YCrTeO6 (P-31c) by DFT (r2SCAN) => unit cell volume 220.7 Å³, number of formula units Z 2